Computed values

formula & symmetry & theory & orbital magnetic moment of scandium with spins along the a axis [Bohr magnetons] & orbital magnetic moment of zirconium with spins along the a axis [Bohr magnetons] & orbital magnetic moment of iron with spins along the a axis [Bohr magnetons] \\
\hline
Fe$_{4}$ZrSc & No. 216 & r2SCAN+SOC & -0.003 & -0.015 & 0.036 \\